Computed values

Al1 Bi1 Ti5 [I4/mmm, No. 139] was studied in DFT-r2SCAN, where its volume of the conventional unit cell (28 atoms) equals 510.7 Å³.
As1 Bi1 Ca4 I2 [R3̄m, No. 166] was studied in DFT-PBEsol, where its unit cell volume (hexagonal axes) equals 767.3 Å³, its number of atoms in the cell equals 24 and its volume per atom equals 31.97 Å³.
Cl2 I2 Ti1 [Cmmm, No. 65] was studied in PET-OMat-S+D3(BJ) (machine-learned potential), where its volume of the conventional unit cell (Z = 2) equals 290.7 Å³.
Within MACE-MPA-0+D3(BJ) (machine-learned potential), Ag1 F6 In1 Rb2 [Fm3̄m, No. 225] is found to have a unit cell volume of 741.0 Å³, a number of atoms in the cell of 40 and a volume per atom of 18.53 Å³.
Pt3 Zr1 [P6₃/mmc, No. 194] was studied in DFT-r2SCAN, where its conventional cell volume equals 130.3 Å³ and its number of formula units Z equals 2.
Al1 Co1 Ni1 Ru1 [I4̄m2, No. 119] was studied in MACE-MPA-0 (machine-learned potential), where its unit cell volume equals 98.57 Å³ and its number of atoms in the cell equals 8.
Al1 Ge2 Ta5 [I4/mcm, No. 140] was studied in DFT-r2SCAN, where its unit cell volume equals 534.1 Å³ and its number of formula units Z equals 4.
Within optB88-vdW, Au2 Cs2 K1 P2 Rb1 [Pm, No. 6] is found to have a cell volume (8 atoms) of 257.3 Å³ and a volume per atom of 32.17 Å³.
Within DFT-PBE, Co9 Fe1 [Amm2, No. 38] is found to have a volume of the conventional unit cell (Z = 2) of 219.1 Å³ and a volume per atom of 10.95 Å³.
Au2 Cu3 In1 Sn6 [R3̄, No. 148] was studied in DFT-PBEsol, where its unit cell volume (hexagonal axes) equals 762.7 Å³, its number of formula units Z equals 3 and its volume per atom equals 21.19 Å³.
Ag2 Cu3 Pt1 [P3̄m1, No. 164] was studied in EAM (force field), where its cell volume V equals 85.27 Å³ and its number of atoms in the cell equals 6.
Within DFT-PBEsol, Ba2Mn2FeCoP4 [C222] is found to have a conventional cell volume of 347.5 Å³ and a number of atoms in the cell of 20.